First-principles data

LaFe2Ge2 (I4/mmm), (1 0 1) slab, terminated by Ge over Fe; DFT (r2SCAN); site-projected magnetic moment of the outermost Fe atoms: 2.51 μ_B
ScFe4Si2 (Pnnm), (1 0 0) slab, terminated by half a plane of Sc over Fe; DFT (r2SCAN); site-projected magnetic moment of the outermost Fe atoms: 2.74 μ_B
GdMoO4 (I41/amd), (110) surface, ending in half a plane of O over half a plane of GdMo, half a plane of O and 2 O; r2SCAN+U; site-projected magnetic moment of the outermost Gd atoms: 6.85 μ_B; site-projected magnetic moment of the outermost Mo atoms: 0.41 μ_B
Al2IrO6 (P42/mnm), (0 0 1) slab, terminated by AlO2 over IrO2; DFT (r2SCAN); site-projected magnetic moment of the outermost Ir atoms: 0.98 μ_B
MnCoAl2 (P4/mmm), (1 1 0) slab, terminated by half a plane of Al over MnCo; DFT (r2SCAN); site-projected magnetic moment of the outermost Mn atoms: 3.82 μ_B; site-projected magnetic moment of the outermost Co atoms: 0.60 μ_B
Pr2Tl (Pmmn), (0 1 0) slab, terminated by Pr over Pr2Tl2; DFT (r2SCAN) (remark: 4f moments left out); site-projected magnetic moment of the outermost Pr atoms: 0.44 μ_B
AgCoPO4 (P-1), (0 1 1) slab, terminated by 2 O over AgCoP; r2SCAN+U; site-projected magnetic moment of the outermost Co atoms: 2.55 μ_B
Ba2FeTaO6 (Fm-3m), (1 1 1) slab, terminated by half a plane of Fe over BaO3; r2SCAN+U; site-projected magnetic moment of the outermost Fe atoms: 3.46 μ_B